DFT results

Within DFT-PBE, FeCuF₆ [R32, No. 155] is found to have a volume of the unit cell (hexagonal axes, Z = 6) of 640.8 Å³ and a volume per atom of 13.35 Å³.